{"formula": "Hf2Fe5GeB2", "sg": "P4/mbm", "xc": "DFT-r2SCAN", "V_zz at the Hf nucleus [×10²¹ V/m²]": 15.0, "electric field gradient asymmetry η at the hafnium nucleus": 0.63, "magnitude of the Hf quadrupole coupling constant [MHz]": 1226, "frequency of the uppermost Hf NQR line [MHz]": 252, "V_zz at the Ge nucleus [×10²¹ V/m²]": 4.52, "electric field gradient asymmetry η at the germanium nucleus": 0.84}
{"formula": "LiBaCrF6", "sg": "P21/c", "xc": "r2SCAN+U", "V_zz at the Li nucleus [×10²¹ V/m²]": 0.095, "electric field gradient asymmetry η at the lithium nucleus": 0.31, "magnitude of the Li quadrupole coupling constant [MHz]": 0.092, "frequency of the uppermost Li NQR line [MHz]": 0.047, "V_zz at the Ba nucleus [×10²¹ V/m²]": 8.87, "electric field gradient asymmetry η at the barium nucleus": 0.83}
{"formula": "AgInGeS4", "sg": "I-4", "xc": "DFT-r2SCAN", "V_zz at the Ag nucleus [×10²¹ V/m²]": 6.08, "electric field gradient asymmetry η at the silver nucleus": 0.00, "V_zz at the In nucleus [×10²¹ V/m²]": 2.23, "electric field gradient asymmetry η at the indium nucleus": 0.00, "magnitude of the In quadrupole coupling constant [MHz]": 41.6, "frequency of the uppermost In NQR line [MHz]": 6.93}
{"formula": "TeS2", "sg": "Pbcn", "xc": "r2SCAN+rVV10", "V_zz at the Te nucleus [×10²¹ V/m²]": -26.7, "electric field gradient asymmetry η at the tellurium nucleus": 0.22, "V_zz at the S nucleus [×10²¹ V/m²]": -16.6, "electric field gradient asymmetry η at the sulfur nucleus": 0.89, "magnitude of the S quadrupole coupling constant [MHz]": 27.9, "frequency of the uppermost S NQR line [MHz]": 15.7}
{"formula": "K2TlCuCl4", "sg": "Cmcm", "xc": "r2SCAN+rVV10", "V_zz at the Cu nucleus [×10²¹ V/m²]": -0.88, "electric field gradient asymmetry η at the copper nucleus": 0.22, "magnitude of the Cu quadrupole coupling constant [MHz]": 4.70, "frequency of the uppermost Cu NQR line [MHz]": 2.37}
{"formula": "TaNb2Te4S2", "sg": "P3m1", "xc": "r2SCAN+rVV10", "V_zz at the Ta nucleus [×10²¹ V/m²]": -12.8, "electric field gradient asymmetry η at the tantalum nucleus": 0.00, "magnitude of the Ta quadrupole coupling constant [MHz]": 984, "frequency of the uppermost Ta NQR line [MHz]": 211}
{"formula": "MgHfPt4Si2", "sg": "Amm2", "xc": "DFT-r2SCAN", "V_zz at the Mg nucleus [×10²¹ V/m²]": 0.76, "electric field gradient asymmetry η at the magnesium nucleus": 0.25, "magnitude of the Mg quadrupole coupling constant [MHz]": 3.67, "frequency of the uppermost Mg NQR line [MHz]": 1.09}
{"formula": "Ba6As2PO", "sg": "P21/c", "xc": "r2SCAN+rVV10", "V_zz at the O nucleus [×10²¹ V/m²]": 1.56, "electric field gradient asymmetry η at the oxygen nucleus": 0.69, "magnitude of the O quadrupole coupling constant [MHz]": 0.968, "frequency of the uppermost O NQR line [MHz]": 0.270}
{"formula": "K3La2NpS6", "sg": "C2/m", "xc": "r2SCAN+rVV10", "V_zz at the La nucleus [×10²¹ V/m²]": 5.95, "electric field gradient asymmetry η at the lanthanum nucleus": 0.05, "magnitude of the La quadrupole coupling constant [MHz]": 29.6, "frequency of the uppermost La NQR line [MHz]": 6.35}
{"formula": "NiRh3Se8", "sg": "C2/m", "xc": "r2SCAN+rVV10", "V_zz at the Ni nucleus [×10²¹ V/m²]": 1.52, "electric field gradient asymmetry η at the nickel nucleus": 0.13, "magnitude of the Ni quadrupole coupling constant [MHz]": 5.96, "frequency of the uppermost Ni NQR line [MHz]": 2.99}
{"formula": "YPd2Bi", "sg": "Pmmn", "xc": "DFT-r2SCAN", "V_zz at the Y nucleus [×10²¹ V/m²]": 1.85, "electric field gradient asymmetry η at the yttrium nucleus": 0.22, "V_zz at the Pd nucleus [×10²¹ V/m²]": 3.88, "electric field gradient asymmetry η at the palladium nucleus": 0.00, "magnitude of the Pd quadrupole coupling constant [MHz]": 62.0, "frequency of the uppermost Pd NQR line [MHz]": 18.6}
{"formula": "HfZrNiAs", "sg": "P21/m", "xc": "DFT-r2SCAN", "V_zz at the As nucleus [×10²¹ V/m²]": 1.87, "electric field gradient asymmetry η at the arsenic nucleus": 0.65, "magnitude of the As quadrupole coupling constant [MHz]": 14.1, "frequency of the uppermost As NQR line [MHz]": 7.51}
{"formula": "Cu2ZnSiTeS3", "sg": "Cm", "xc": "DFT-r2SCAN", "V_zz at the Cu nucleus [×10²¹ V/m²]": 2.14, "electric field gradient asymmetry η at the copper nucleus": 0.62, "magnitude of the Cu quadrupole coupling constant [MHz]": 11.4, "frequency of the uppermost Cu NQR line [MHz]": 6.05, "V_zz at the Zn nucleus [×10²¹ V/m²]": 2.77, "electric field gradient asymmetry η at the zinc nucleus": 0.40}
{"formula": "HfGeTe3", "sg": "Pnma", "xc": "r2SCAN+rVV10", "V_zz at the Hf nucleus [×10²¹ V/m²]": -8.24, "electric field gradient asymmetry η at the hafnium nucleus": 0.38, "magnitude of the Hf quadrupole coupling constant [MHz]": 671, "frequency of the uppermost Hf NQR line [MHz]": 142, "V_zz at the Ge nucleus [×10²¹ V/m²]": -3.07, "electric field gradient asymmetry η at the germanium nucleus": 0.73}
{"formula": "NaTl3Ce2S6", "sg": "C2/m", "xc": "r2SCAN+rVV10", "V_zz at the Na nucleus [×10²¹ V/m²]": 0.36, "electric field gradient asymmetry η at the sodium nucleus": 0.93, "magnitude of the Na quadrupole coupling constant [MHz]": 0.894, "frequency of the uppermost Na NQR line [MHz]": 0.507, "V_zz at the Ce nucleus [×10²¹ V/m²]": 3.68, "electric field gradient asymmetry η at the cerium nucleus": 0.03}
{"formula": "V4Pt5Zn", "sg": "P4/mmm", "xc": "DFT-r2SCAN", "V_zz at the Zn nucleus [×10²¹ V/m²]": -0.77, "electric field gradient asymmetry η at the zinc nucleus": 0.00, "magnitude of the Zn quadrupole coupling constant [MHz]": 2.28, "frequency of the uppermost Zn NQR line [MHz]": 0.685}
{"formula": "UCoH6", "sg": "R-3m", "xc": "DFT-r2SCAN", "V_zz at the Co nucleus [×10²¹ V/m²]": -1.59, "electric field gradient asymmetry η at the cobalt nucleus": 0.03, "magnitude of the Co quadrupole coupling constant [MHz]": 16.1, "frequency of the uppermost Co NQR line [MHz]": 3.46, "V_zz at the H nucleus [×10²¹ V/m²]": 0.94, "electric field gradient asymmetry η at the hydrogen nucleus": 0.49}
{"formula": "CsNaThBr6", "sg": "P-31c", "xc": "r2SCAN+rVV10", "V_zz at the Br nucleus [×10²¹ V/m²]": 6.69, "electric field gradient asymmetry η at the bromine nucleus": 0.28, "magnitude of the Br quadrupole coupling constant [MHz]": 49.9, "frequency of the uppermost Br NQR line [MHz]": 25.3}
{"formula": "HfRhCu2", "sg": "I4/mmm", "xc": "DFT-r2SCAN", "V_zz at the Hf nucleus [×10²¹ V/m²]": 5.42, "electric field gradient asymmetry η at the hafnium nucleus": 0.00, "magnitude of the Hf quadrupole coupling constant [MHz]": 442, "frequency of the uppermost Hf NQR line [MHz]": 94.7, "V_zz at the Rh nucleus [×10²¹ V/m²]": -16.1, "electric field gradient asymmetry η at the rhodium nucleus": 0.00}
{"formula": "BaAuPuS3", "sg": "Cmcm", "xc": "DFT-r2SCAN", "V_zz at the Ba nucleus [×10²¹ V/m²]": -2.04, "electric field gradient asymmetry η at the barium nucleus": 0.66, "magnitude of the Ba quadrupole coupling constant [MHz]": 11.6, "frequency of the uppermost Ba NQR line [MHz]": 6.22}
{"formula": "ScMn2B6", "sg": "Immm", "xc": "DFT-r2SCAN", "V_zz at the Sc nucleus [×10²¹ V/m²]": -1.94, "electric field gradient asymmetry η at the scandium nucleus": 0.16, "magnitude of the Sc quadrupole coupling constant [MHz]": 10.3, "frequency of the uppermost Sc NQR line [MHz]": 2.21, "V_zz at the Mn nucleus [×10²¹ V/m²]": -2.74, "electric field gradient asymmetry η at the manganese nucleus": 0.70}
{"formula": "FePd15Sn4", "sg": "P4/mmm", "xc": "DFT-r2SCAN", "V_zz at the Fe nucleus [×10²¹ V/m²]": 0.69, "electric field gradient asymmetry η at the iron nucleus": 0.00}
{"formula": "YVO4", "sg": "I41/amd", "xc": "DFT-r2SCAN", "V_zz at the Y nucleus [×10²¹ V/m²]": 4.08, "electric field gradient asymmetry η at the yttrium nucleus": 0.00, "V_zz at the V nucleus [×10²¹ V/m²]": -4.04, "electric field gradient asymmetry η at the vanadium nucleus": 0.00, "magnitude of the V quadrupole coupling constant [MHz]": 5.08, "frequency of the uppermost V NQR line [MHz]": 1.09}
{"formula": "Ni2InAs", "sg": "Pbcm", "xc": "DFT-r2SCAN", "V_zz at the In nucleus [×10²¹ V/m²]": -8.16, "electric field gradient asymmetry η at the indium nucleus": 0.23, "magnitude of the In quadrupole coupling constant [MHz]": 152, "frequency of the uppermost In NQR line [MHz]": 25.3, "V_zz at the As nucleus [×10²¹ V/m²]": -5.39, "electric field gradient asymmetry η at the arsenic nucleus": 0.44}